At the DFT (PBEsol) level, Cr4Al5 (space group I4/mmm) shows a unit-cell volume of 239.1 Å³ and a number of atoms in the cell of 18. According to DFT (PBEsol), MoMnNi6 (space group P-6m2) has a unit-cell volume of 89.16 Å³ and a number of formula units Z of 1. At the r2SCAN meta-GGA level, Mg4CdZnO6 (space group P2/m) shows a unit-cell volume of 120.4 Å³ and a number of atoms in the cell of 12. According to r2SCAN meta-GGA, Zr4CN (space group Imma) has a unit-cell volume of 404.4 Å³, a number of formula units Z of 4 and a volume per atom of 16.85 Å³. According to DFT (PBEsol), ScInGaN3 (space group P3m1) has a unit-cell volume (Z = 1) of 66.07 Å³ and a volume per atom of 11.01 Å³. At the r²SCAN+D4 level, LiBaSF (space group P4/nmm) shows a unit-cell volume of 157.8 Å³ and a number of atoms in the cell of 8. At the r²SCAN+rVV10 level, BaSi3 (space group P63/mmc) shows a unit-cell volume of 184.8 Å³ and a number of atoms in the cell of 8. At the r2SCAN meta-GGA level, Cs3SI (space group Pnma) shows a unit-cell volume of 1099 Å³ and a number of atoms in the cell of 20. According to r2SCAN meta-GGA, Sc2NiAl (space group P4/mmm) has a unit-cell volume (Z = 1) of 69.97 Å³. At the r²SCAN+rVV10 level, KLi2YI6 (space group R3) shows a unit-cell volume (hexagonal axes, 30 atoms) of 1104 Å³. At the r2SCAN meta-GGA level, Sc4Sb2TeSe (space group P2/m) shows a unit-cell volume (8 atoms) of 193.8 Å³. At the r2SCAN meta-GGA level, Cu2MnGa (space group Fm-3m) shows a unit-cell volume (Z = 4) of 206.9 Å³. According to DFT-LDA, InSbS3 (space group C2/m) has a unit-cell volume of 459.7 Å³, a number of atoms in the cell of 20 and a volume per atom of 22.99 Å³. According to rSCAN, diniobium carbide (Nb2C) (space group P-3m1) has a unit-cell volume of 42.08 Å³ and a number of formula units Z of 1. According to DFT (PBEsol), SrCuGe (space group I41md) has a unit-cell volume of 266.8 Å³, a number of formula units Z of 4 and a volume per atom of 22.24 Å³. According to rVV10, 1T-vanadium ditelluride (space group P-3m1) has a unit-cell volume of 79.78 Å³, a number of formula units Z of 1 and a volume per atom of 26.59 Å³.